Simulation summary

Calculations on Hf3AuN in Pm-3m, No. 221 ((110) in-plane biaxial strain of +2%) with HSE06 yield an electronic DOS in a window of about ±0.2 eV centered on the Fermi energy of 0.372 states/eV per atom.
With r²SCAN+U, we obtain for BaMn3O6 in C2/m, No. 12 a magnetization M of 1.1 μB per atom.
Calculations on the zinc selenide (001)/purple plague interface with r2SCAN yield a specific interface energy γi of 0.81 J m-2.
With HSE06, we obtain for BeHg3Te4 in I-42m, No. 121 a computed band gap Eg of 0.8 eV.
With r2SCAN, we obtain for PdPtCuAu in P4mm a resistivity–mean free path product along the worst axis of 13.0 ×10⁻¹⁶ Ω m².
Calculations on CdGa2SnO6 in P-3m1, No. 164 with rVV10 yield an E_f of -1.6 eV atom⁻¹.
Calculations on RuAu in P4/nmm, No. 129 with HISS yield a softest optical mode frequency at q = 0 (negative if unstable) of 64.39 cm⁻¹.
Calculations on NiF3 in C2/m, No. 12 with r²SCAN+U+rVV10 yield an elastic stiffness C46 of -1.7 GPa.
Calculations on an Ag vacancy defect in AgCuCdSnSe4 in I-4, No. 82 (under the most favorable growth conditions for the defect) with r²SCAN+rVV10 with HSE06 band edges yield a formation energy at the VBM for charge state 0 of 0.69 eV and a formation energy at the VBM for charge state -1 of 0.72 eV.
Calculations on Y5Zr3N8 in R-3m, No. 166 with r2SCAN yield an elongation of the equilibrium crystal habit of 1.01, a Wulff shape flatness of 1, a Wulff area fraction of the main facet family of 100 %, an average surface energy of the equilibrium crystal shape of 1.316 J m-2, an energy of formation of a 5 nm nanocrystal of -1.806 eV atom⁻¹ and a Wulff shape sphericity Ψ of 0.81.
Calculations on Hf6CN2 in P-31m, No. 162 with r2SCAN yield a shortest Hf–N bond length of 2.26 Å and a shortest Hf–C bond length of 2.27 Å.
With r2SCAN, we obtain for CaFeOSe in Cmc21, No. 36 (T = 300 K) a median free path of the heat carriers of 30 nm, a median speed of heat-carrying phonons of 2.3 km/s and a median phonon scattering time for heat-carrying modes of 12 ps.
With r2SCAN, we obtain for the (100) surface plane of CoSi3P3 in P21, No. 4 (outermost layer a half layer of Si, subsurface 2 P, Si and Si, from the bulk band edges) a valence band maximum below the vacuum level of 5.5 eV.
Calculations on FrK3S2 in Pmc21, No. 26 with r²SCAN+rVV10 yield a shortest K–S bond length of 3.05 Å and a shortest Fr–S bond length of 3.46 Å.
Calculations on Pd6Sn2B in Fm-3m, No. 225 with r2SCAN yield an E_f of -0.4 eV atom⁻¹.
With HSE06 with spin–orbit coupling, we obtain for electrons in half-Heusler MgCuSb a maximum PF/τ at 300 K of 1.2 ×10¹⁰ W/(m K² s), a maximum PF/τ at 600 K of 4.8 ×10¹⁰ W/(m K² s) and a maximum PF/τ at 900 K of 10 ×10¹⁰ W/(m K² s).
Calculations on RbNa2Au3P2 in R-3m, No. 166 with r²SCAN with spin–orbit coupling yield a spin-orbit-induced spin splitting in the valence band of 0.00 meV, a k-linear spin-splitting coefficient of the valence band of 0.00 eV Å, a SOC-induced conduction-band spin splitting of 0.00 meV and a spin-splitting coefficient αCB of 0.00 eV Å.
Calculations on Mn6Fe4Ge3Si3 in P-62m, No. 189 with r2SCAN yield a magnetization M of 1.7 μB per atom.
With r²SCAN+rVV10 with HSE06 band edges, we obtain for Ga vacancy in Cu2InGaTe2Se2 in C2 (remark: further charges may be stable) an unpaired-electron count n_unp at a net charge of -2 of 1 and an unpaired-electron count n_unp at a net charge of -3 of 0.00.
Calculations on K2CdHBr5 in Cmc21, No. 36 with HSE06 yield a computed smallest direct gap of 3.96 eV and a computed band gap with SOC of 3.88 eV.
With r²SCAN with HSE06 band edges, we obtain for Ni3Al on β-Ga2O3(001) (remark: this method failed its lab check) an Ec − EF at the interface of 0.13 eV and an EF − Ev at the interface of 4.05 eV.
Calculations on CaMnFeF6 in P42nm, No. 102 with r²SCAN+U yield a computed band gap Eg of 3.1 eV.
Calculations on Ag5Zn4 in I4/mmm, No. 139 with r2SCAN yield an imaginary part of the interband dielectric function at 3 eV of 7.0 and an imaginary part of the interband dielectric function at 5 eV of 3.4.
With r2SCAN, we obtain for Zr8Bi2S in C2/m, No. 12 (remark: metallic, and in good metals electrons carry most of the heat) a Pugh's ductility index (B/G) of 2.16, a longitudinal wave speed cL of 4.68 km/s, a speed of sound (transverse waves) of 2.50 km/s, a mean sound speed of 2.79 km/s, a Debye temperature TD of 293 K and a theoretical minimum κL of 0.67 W m⁻¹ K⁻¹.